DFT results

When HfS (hafnium monosulfide) (space group P6_3/mmc) (in the TiS lattice) is calculated with AM05, the density of states within about 0.2 eV of the Fermi level is 0.343 states/eV per atom and the mean Fermi velocity is 5.004 10⁵ m/s.
We ran PBEsol on Co2RuSi2 (space group I4/mmm) and found that its density of states within about 0.2 eV of the Fermi level is 1.223 states/eV per atom, its elastic constant C11 is 219.0 GPa, its elastic constant C12 is 231.6 GPa, its elastic constant C13 is 197.1 GPa, its elastic constant C33 is 310.9 GPa and its elastic constant C44 is 30.78 GPa.
We ran HSE06 on Ag4Cu3 (space group I4/mmm) and found that its density of states within about 0.2 eV of the Fermi level is 0.241 states/eV per atom.
We ran PBEsol on Pd3Si4 (space group C2/m) and found that its density of states within about 0.2 eV of the Fermi level is 0.308 states/eV per atom.
When Co3Ag2Cu2 (space group Cm) (at a pressure of 5 GPa) is calculated with MVS, the density of states within about 0.2 eV of the Fermi level is 0.708 states/eV per atom, the spin polarisation near the Fermi level is -64.25 % and the largest spin moment on one atom is 1.928 μB.
We ran PBEsol+SOC on B2 MnRh (under biaxial strain of +2.4% in the (110) plane) and found that its density of states within about 0.2 eV of the Fermi level is 0.843 states/eV per atom, its largest spin moment on one atom is 3.487 μB and its largest orbital moment on one atom, in size is 0.026 μB. Experimentally, unstrained MnRh (tetragonal CuAu (L1_0) type, P4/mmm) has an ordered moment of 2.3 μB (for Mn, 77 K, neutron diffraction).
When Cd4SSe2Te (space group P4mm) is calculated with PBEsol, the density of states within about 0.2 eV of the Fermi level is 0.181 states/eV per atom, the shear modulus (Hill average) is 21.41 GPa, the Young's modulus (Hill average) is 56.92 GPa, the elastic constant C11 is 101.7 GPa, the elastic constant C12 is 54.66 GPa and the elastic constant C13 is 46.91 GPa.
We ran PBEsol on Mn3Ni (space group I4/mmm) and found that its density of states within about 0.2 eV of the Fermi level is 0.891 states/eV per atom, its spin polarisation near the Fermi level is 16.25 % and its largest spin moment on one atom is 1.747 μB.
When Ti2Nb2CN3 (space group P4/mmm) is calculated with r2SCAN, the density of states within about 0.2 eV of the Fermi level is 0.417 states/eV per atom.
When ZnRh3 (space group I4/mmm) is calculated with HISS, the density of states within about 0.2 eV of the Fermi level is 0.465 states/eV per atom and the mean Fermi velocity is 4.459 10⁵ m/s.
We ran PBEsol on ordered Sn0.5Ge0.5P (space group I-42d) and found that its density of states within about 0.2 eV of the Fermi level is 0.279 states/eV per atom.
When Ti2N (space group P-3m1) is calculated with LDA, the density of states within about 0.2 eV of the Fermi level is 1.101 states/eV per atom and the mean Fermi velocity is 2.044 10⁵ m/s.
When Ti8V (space group I4/mmm) is calculated with r2SCAN, the density of states within about 0.2 eV of the Fermi level is 1.942 states/eV per atom.
When Mn5Ga (space group Cmmm) is calculated with PBEsol, the density of states within about 0.2 eV of the Fermi level is 0.994 states/eV per atom, the spin polarisation near the Fermi level is 38.50 %, the shear modulus (Hill average) is 101.5 GPa, the Young's modulus (Hill average) is 264.8 GPa, the largest spin moment on one atom is 2.633 μB and the Poisson's ratio (Hill average) is 0.304.
When ordered Ir3Si0.5Ge0.5 (space group I-42m) is calculated with r2SCAN, the density of states within about 0.2 eV of the Fermi level is 0.539 states/eV per atom.
When TiV5Mo2 (space group I4/mmm) is calculated with r2SCAN+rVV10, the density of states within about 0.2 eV of the Fermi level is 1.488 states/eV per atom.